Calculated properties

wurtzite-derived Mg2SbN3 in Cmc2_1, orthorhombic by r²SCAN's bands fitted to HSE06's (with spin-orbit coupling) => band gap of the bands used, in HSE06 with spin-orbit coupling 2.71 eV
Gd3Co3Ga in Cmcm by r²SCAN (remark: metallic, and in good metals electrons carry most of the heat) => bulk over shear modulus 3.43, longitudinal sound speed 3.48 km/s, transverse sound speed 1.59 km/s, mean sound speed 1.79 km/s, Debye temperature 198 K, minimum lattice thermal conductivity 0.51 W/(m K)